Calculated properties

NaLaNiWO₆ (100) surface (space group No. 11), outermost layer 2 O, subsurface O and Na
functional: r2SCAN+U
surface energy per unit area: 1.21 J/m2

Ag₆Au (space group No. 166)
functional: r²SCAN
density of states at the Fermi level: 0.26 per eV per atom

Tl2Sr(SeO4)2 (space group R-3m), electrons
functional: HSE06+SOC
Seebeck coefficient (1e+18 cm⁻³ doping, 300 K): -532 uV/K
Seebeck coefficient (1e+19 cm⁻³ doping, 300 K): -334 uV/K
Seebeck coefficient (1e+20 cm⁻³ doping, 300 K): -148 uV/K
Seebeck coefficient (1e+21 cm⁻³ doping, 300 K): -68 uV/K

Cs₂CaZn₂S₄ (space group No. 12)
functional: HSE06
calculated direct gap E_g^dir: 3.71 eV
calculated E_g^SOC: 3.70 eV

wurtzite-derived Zn₃MoN₄
functional: r²SCAN
first-order pressure coefficient of the electronic gap: 5.0 meV/GPa
calculated volume deformation potential of the band gap a_V: -0.81 eV
calculated volume deformation potential of the minimum direct band gap: -0.70 eV
modulus of hydrostatic compression: 161 GPa

PaPtBe (space group No. 194)
functional: r²SCAN
spectral width of the hyperbolic regime: 0.00 eV
mean ε2 over 800–2500 nm (interband only, no Drude term): 31

Y₄CoRu (space group No. 15), Mössbauer hyperfine parameters of 99Ru
functional: r²SCAN
Ru Mössbauer isomer shift with respect to ruthenium metal: 0.24 mm/s
signed quadrupole coupling constant (QCC) of Ru: 0.38 mm/s
V_zz(Ru): 4.90 ×10²¹ V/m²
ruthenium electric field gradient (EFG) asymmetry parameter: 0.08

MgHfPd₄Zn₂ (space group No. 123)
functional: r²SCAN
volume-specific absorption cross-section σ_abs/V of a small sphere in H₂O (400–700 nm): 20 μm²/μm³
volume-specific absorption cross-section σ_abs/V of a small sphere in H₂O (700–1350 nm): 6.5 μm²/μm³

ordered In₀.₅Al₀.₅Sb (space group No. 122), electron carriers
functional: r2SCAN+SOC
remark: The undoped crystal's own electrons and holes change the coefficient by 10 μV/K or more up to 10¹⁸ per cm³ at 900 K, and the second set's often at heavier doping and lower temperature too. Those values hang on the gap, and on giving electrons and holes the same relaxation time. r2SCAN usually makes a gap too narrow. HSE06 gives these bands a gap of 1.15 eV
Seebeck coefficient (1e+18 cm⁻³ doping, 300 K): -302 uV/K
Seebeck coefficient (1e+19 cm⁻³ doping, 300 K): -202 uV/K
Seebeck coefficient (1e+20 cm⁻³ doping, 300 K): -90 uV/K
Seebeck coefficient (1e+21 cm⁻³ doping, 300 K): -39 uV/K

La4CBiTe (space group Cmcm)
functional: r2SCAN+rVV10
partial DOS of La 5d states at E_F per eV and La atom: 0.80
partial DOS of La 4f states at E_F per eV and La atom: 0.090
partial DOS of C 2p states at E_F per eV and C atom: 0.15
partial DOS of Bi 6s states at E_F per eV and Bi atom: 0.006
partial DOS of Bi 6p states at E_F per eV and Bi atom: 0.096
partial DOS of Te 5s states at E_F per eV and Te atom: 0.005

La₃VN₅ (space group No. 140)
functional: r²SCAN
avg. Bader charge (La): 1.91 e
avg. Bader charge (V): 1.87 e
avg. Bader charge (N): -1.52 e

film of HfMo₂ on InAlAs₂(110)
functional: r²SCAN
specific interfacial energy: 0.66 J/m2

YZr2Si2 (space group P4/mbm)
functional: r²SCAN
density of states at the Fermi level: 0.86 per eV per atom

cadmium pyrophosphate (space group No. 12)
functional: r²SCAN
modulus of rigidity (G): 44 GPa
Young's modulus: 119 GPa

ZnTi(BO₃)₂ (space group No. 14), missing B atom
functional: HSE06
remark: further charges may be stable
double donor level (2+/+) above E_v: 1.27 eV
double donor level (2+/+) below E_c: 3.12 eV
donor level (+/0) above E_v: 1.61 eV
donor level (+/0) below E_c: 2.78 eV
transition level (0/3−) above E_v: 2.09 eV
transition level (0/3−) below E_c: 2.30 eV

Hf₂NbAlC₄ (space group No. 47), on the lattice of Hf2ZrAlC4
functional: GGA-PBEsol
mean nearest-neighbour distance: 2.265 Å
average distance from the Nb site to its 6 nearest neighbors: 2.266 Å

ordered In₀.₇₅Al₀.₂₅P (space group No. 215), Mn-for-In substitution
functional: r2SCAN with HSE06 band edges
ZPL position for electron capture by a center of charge 0: 1.40 eV

FeTa₂Te₆ (space group No. 123)
functional: r2SCAN+rVV10
heat of formation: 0.00 eV per atom

La₂Mg₃Zn₃Ge₃ (space group No. 189)
functional: r²SCAN
V_zz(Ge): -5.59 ×10²¹ V/m²
germanium electric field gradient (EFG) asymmetry parameter: 0.07
size of the Ge NMR quadrupolar coupling C_Q: 26.5 MHz
highest-frequency Ge NQR line: 4.41 MHz

orthorhombic cobalt ditelluride
functional: r²SCAN
energy released in the reaction with solid sulfur: 0.57 eV per S atom
weight gain in the first step of sulfur uptake: 13.6 %

Rh₂Zn₃Ga₂ (space group No. 12)
functional: r²SCAN
partial DOS of Rh 4d states at E_F per eV and Rh atom: 0.37
partial DOS of Zn 3d states at E_F per eV and Zn atom: 0.008
partial DOS of Ga 4s states at E_F per eV and Ga atom: 0.070
partial DOS of Ga 4p states at E_F per eV and Ga atom: 0.24

Ca₂ScVO₆ (space group No. 14)
functional: r2SCAN shifted to the HSE06 gap
refractive index at 589 nm nearly parallel to a*: 2.46
n (λ = 589 nm, E at 4° to c): 2.49
refractive index along the b axis at 589 nm: 2.49

stannite Cu₂CdSiTe₄, temperature: 300, bands: hse06, carriers: holes, doping: 19
functional: strained cells' levels (r2SCAN, without spin-orbit coupling)
hole deformation potential: 2.1 eV

CdGaSbS (010) surface (space group No. 29), against: water
functional: HSE06, as a correction to r2SCAN+rVV10
surface ionization energy (HSE06): 5.19 eV
surface HSE06 electron affinity: 3.79 eV